Simulation summary

[r2SCAN+U] monoclinic SrCo₃(P₂O₇)₂ (P2₁/c), T/K = 600: phononic part of the thermal conductivity for heat flow along the crystallographic a axis = 1.8 W m-1 K-1, lattice thermal conductivity κl in the b direction = 1.6 W m-1 K-1, κL along c = 1.9 W m-1 K-1
[DFT-r2SCAN] orthorhombic FeAsP (Pmn2₁), T/K = 600: phononic part of the thermal conductivity for heat flow along the crystallographic a axis = 21 W m-1 K-1, lattice thermal conductivity κl in the b direction = 13 W m-1 K-1, κL along c = 17 W m-1 K-1
[r2SCAN+U] monoclinic Ag₂Ni₃F₈ (C2/m), T/K = 300: phonon thermal conductivity = 1.9 W m-1 K-1, lattice thermal conductivity κl in the absence of isotopic disorder = 1.9 W m-1 K-1, lattice thermal conductivity at a crystallite size of 100 nm = 1.6 W m-1 K-1, lattice thermal diffusivity = 0.72 mm²/s, volumetric heat capacity at constant volume = 2.65 MJ/(m³ K), anharmonic phonon linewidth as a percentage of phonon frequency (weighted by heat capacity) = 3.8
[DFT-r2SCAN] orthorhombic Mg₂GeSiN₄ (Pmn2₁), T/K = 300: phonon thermal conductivity = 63 W m-1 K-1, lattice thermal conductivity κl in the absence of isotopic disorder = 69 W m-1 K-1, lattice thermal conductivity at a crystallite size of 100 nm = 21 W m-1 K-1, lattice thermal diffusivity = 26 mm²/s, volumetric heat capacity at constant volume = 2.40 MJ/(m³ K), anharmonic phonon linewidth as a percentage of phonon frequency (weighted by heat capacity) = 0.41